Computed values

* TaVPt2 (space group Fmmm): r²SCAN unit-cell edge length a 5.471 Å, b-axis length 5.477 Å, c-axis length 8.051 Å, mass density 17.13 g/cm^3, average nearest-neighbor distance ⟨dNN⟩ 2.736 Å, average distance between V and its 12 nearest neighbours 2.774 Å
* Zn₃CaRb₂F₁₂ (space group R3̄m, no. 166): HSE06 theoretical energy gap for one spin direction 7.62 eV
* CuSeF (space group C2/m): r2SCAN+rVV10 number of 3d electrons per copper atom in filled states 9.5, band center ε_3d − EF of occupied Cu states -2.41 eV, number of 4p electrons per selenium atom in filled states 4.0, band center ε_4p − EF of occupied Se states -3.90 eV, number of 2p electrons per fluorine atom in filled states 5.7, band center ε_2p − EF of occupied F states -5.55 eV
* YSi (space group Pnma, no. 62): r²SCAN L* value 71, redness (a*) 0.00, b* value -3, CIELAB chroma 3